DFT results

Li2CdGeSe2S2 (P1) / MACE-MPA-0 (machine-learned potential) / unit cell volume 191.7 Å³ / number of atoms in the cell 8
NbHSe2 (P63/mmc) / optB86b-vdW / unit cell volume 136.3 Å³ / number of formula units Z 2 / volume per atom 17.04 Å³
Mo4Rh8Co3Ru (Cm) / HSE / unit cell volume (32 atoms) 432.9 Å³
Ag5PS4Cl2 (Amm2) / r²SCAN+D4 / unit cell volume (24 atoms) 505.9 Å³
Mn3Se2S (Cmcm) / r²SCAN / unit cell volume 452.2 Å³ / number of atoms in the cell 24
Ga5Ni3Y2 (Ibam) / r²SCAN / unit cell volume 653.2 Å³ / number of atoms in the cell 40 / volume per atom 16.33 Å³
Cd3Mg3SeTe5 (P3m1) / r²SCAN / unit cell volume 400.2 Å³ / number of formula units Z 1
SrTlF3 (R-3m) / r²SCAN / unit cell volume (hexagonal axes, 30 atoms) 592.5 Å³